| Crystal | Symmetry | Functional | Result |
|---|---|---|---|
| SrNiPtGa$_2$ | P4/nmm | r2SCAN | mean atoms-in-molecules (AIM) charge on Sr 1.41 e; mean atoms-in-molecules (AIM) charge on Ni -0.48 e; mean atoms-in-molecules (AIM) charge on Pt -1.43 e; mean atoms-in-molecules (AIM) charge on Ga 0.25 e |
| Ca$_3$Pd$_7$Ga$_4$ | C2/m | r2SCAN | mean atoms-in-molecules (AIM) charge on Ca 1.40 e; mean atoms-in-molecules (AIM) charge on Pd -0.72 e; mean atoms-in-molecules (AIM) charge on Ga 0.20 e |
| LiSrIn | Imma | r2SCAN | mean atoms-in-molecules (AIM) charge on Li 0.84 e; mean atoms-in-molecules (AIM) charge on Sr 1.21 e; mean atoms-in-molecules (AIM) charge on In -2.05 e |
| Au1 In1 N2 Ti4 | P-6m2 | r2SCAN | mean atoms-in-molecules (AIM) charge on Ti 1.49 e; mean atoms-in-molecules (AIM) charge on Au -1.22 e; mean atoms-in-molecules (AIM) charge on In -0.86 e; mean atoms-in-molecules (AIM) charge on N -1.94 e |
| La$_4$Ni$_2$In$_5$ | P2/m | r2SCAN | mean atoms-in-molecules (AIM) charge on La 1.27 e; mean atoms-in-molecules (AIM) charge on Ni -1.01 e; mean atoms-in-molecules (AIM) charge on In -0.61 e |
| ScIrSi | P-62m | r2SCAN | mean atoms-in-molecules (AIM) charge on Sc 1.61 e; mean atoms-in-molecules (AIM) charge on Ir -1.47 e; mean atoms-in-molecules (AIM) charge on Si -0.15 e |
| Fr2Li2SiO4 | P-1 | r2SCAN | mean atoms-in-molecules (AIM) charge on Fr 0.84 e; mean atoms-in-molecules (AIM) charge on Li 0.89 e; mean atoms-in-molecules (AIM) charge on Si 3.27 e; mean atoms-in-molecules (AIM) charge on O -1.68 e |
| Ba2YAg3Bi4 | P-4m2 | r2SCAN+rVV10 | mean atoms-in-molecules (AIM) charge on Ba 1.29 e; mean atoms-in-molecules (AIM) charge on Y 1.55 e; mean atoms-in-molecules (AIM) charge on Ag -0.35 e; mean atoms-in-molecules (AIM) charge on Bi -0.77 e |
| Hf$_{10}$Sn$_7$ | P-31m | r2SCAN | mean atoms-in-molecules (AIM) charge on Hf 1.09 e; mean atoms-in-molecules (AIM) charge on Sn -1.56 e |
| Y(SeO3)2 | P21/c | r2SCAN | mean atoms-in-molecules (AIM) charge on Y 2.35 e; mean atoms-in-molecules (AIM) charge on Se 2.24 e; mean atoms-in-molecules (AIM) charge on O -1.14 e |
| RbCdSnBr$_6$ | P-31c | r2SCAN+rVV10 | mean atoms-in-molecules (AIM) charge on Rb 0.86 e; mean atoms-in-molecules (AIM) charge on Cd 1.10 e; mean atoms-in-molecules (AIM) charge on Sn 1.46 e; mean atoms-in-molecules (AIM) charge on Br -0.57 e |
| SrPdAl$_9$ | P6$_3$/mmc | r2SCAN | mean atoms-in-molecules (AIM) charge on Sr 1.33 e; mean atoms-in-molecules (AIM) charge on Pd -4.07 e; mean atoms-in-molecules (AIM) charge on Al 0.30 e |
| Li$_4$Fe$_3$Cr$_3$Nb$_2$O$_{16}$ | Cm | r2SCAN+U | mean atoms-in-molecules (AIM) charge on Li 0.90 e; mean atoms-in-molecules (AIM) charge on Fe 1.90 e; mean atoms-in-molecules (AIM) charge on Cr 1.86 e; mean atoms-in-molecules (AIM) charge on Nb 2.88 e; mean atoms-in-molecules (AIM) charge on O -1.29 e |
| C$_4$H$_9$NO$_2$S | P-1 | r2SCAN+rVV10 | mean atoms-in-molecules (AIM) charge on C 0.50 e; mean atoms-in-molecules (AIM) charge on H 0.20 e; mean atoms-in-molecules (AIM) charge on O -1.28 e; mean atoms-in-molecules (AIM) charge on N -1.18 e; mean atoms-in-molecules (AIM) charge on S -0.06 e |
| Li$_4$AgCu$_3$F$_{12}$ | Im-3 | r2SCAN+U | mean atoms-in-molecules (AIM) charge on Li 0.92 e; mean atoms-in-molecules (AIM) charge on Ag 1.04 e; mean atoms-in-molecules (AIM) charge on Cu 1.43 e; mean atoms-in-molecules (AIM) charge on F -0.75 e |
| RbCaICl$_2$ | P4/mmm | r2SCAN+rVV10 | mean atoms-in-molecules (AIM) charge on Rb 0.88 e; mean atoms-in-molecules (AIM) charge on Ca 1.57 e; mean atoms-in-molecules (AIM) charge on I -0.78 e; mean atoms-in-molecules (AIM) charge on Cl -0.84 e |
| Cd2TeS | P3m1 | r2SCAN+rVV10 | mean atoms-in-molecules (AIM) charge on Cd 0.77 e; mean atoms-in-molecules (AIM) charge on Te -0.62 e; mean atoms-in-molecules (AIM) charge on S -0.93 e |
| ZrPdPt | Cmcm | r2SCAN | mean atoms-in-molecules (AIM) charge on Zr 1.86 e; mean atoms-in-molecules (AIM) charge on Pd -0.48 e; mean atoms-in-molecules (AIM) charge on Pt -1.38 e |
| Mg$_4$Zn$_3$Ga$_4$ | P2/m | r2SCAN | mean atoms-in-molecules (AIM) charge on Mg 1.53 e; mean atoms-in-molecules (AIM) charge on Zn -0.78 e; mean atoms-in-molecules (AIM) charge on Ga -0.91 e |
| IrPd$_2$Zn$_3$ | P4/mmm | r2SCAN | mean atoms-in-molecules (AIM) charge on Ir -0.73 e; mean atoms-in-molecules (AIM) charge on Pd -0.43 e; mean atoms-in-molecules (AIM) charge on Zn 0.53 e |
| Pd$_3$GeSe | Pmc2$_1$ | r2SCAN | mean atoms-in-molecules (AIM) charge on Pd -0.10 e; mean atoms-in-molecules (AIM) charge on Ge 0.54 e; mean atoms-in-molecules (AIM) charge on Se -0.24 e |
| Sc$_3$Hf$_3$FeAs$_2$ | P-62m | r2SCAN | mean atoms-in-molecules (AIM) charge on Sc 1.43 e; mean atoms-in-molecules (AIM) charge on Hf 0.72 e; mean atoms-in-molecules (AIM) charge on Fe -2.48 e; mean atoms-in-molecules (AIM) charge on As -1.98 e |
| In5AtBr4 | C2/m | r2SCAN+rVV10 | mean atoms-in-molecules (AIM) charge on In 0.66 e; mean atoms-in-molecules (AIM) charge on At -0.52 e; mean atoms-in-molecules (AIM) charge on Br -0.70 e |
| LaYCu$_2$O$_2$Se$_2$ | P4mm | r2SCAN | mean atoms-in-molecules (AIM) charge on La 2.02 e; mean atoms-in-molecules (AIM) charge on Y 2.17 e; mean atoms-in-molecules (AIM) charge on Cu 0.35 e; mean atoms-in-molecules (AIM) charge on O -1.38 e; mean atoms-in-molecules (AIM) charge on Se -1.06 e |